DFT results

We ran r2SCAN, with independent particles on SnLi<sub>2</sub>Se<sub>2</sub>Cl<sub>2</sub> (space group R-3m, no. 166) (gap: own, wavelength: 193, period: 100, width: 30, height: 150) and found that its n (film, λ = 193 nm) is 1.92 and its extinction coefficient κ of the film at a wavelength of 193 nm is 1.78.

We ran DFT-HSE06 on the (101) surface of K2NaGaP2 (space group Ibam) (ending in P over K2NaGa, from the bulk band edges) and found that its E<sub>vac</sub> − E<sub>VBM</sub> is 3.77 eV.

We ran r2SCAN+rVV10 on the fcc Pt(111)/cubic ZrO<sub>2</sub>(111) interface and found that its minimum atom–atom distance between film and substrate is 2.15 Å and its dipole potential step across the interface is 0.548 eV.

We ran DFT-r2SCAN on Cu<sub>6</sub>Ag<sub>6</sub>Sb<sub>4</sub>SeS<sub>12</sub> (space group I-43m, no. 217) and found that its mass density is 5.32 g cm⁻³.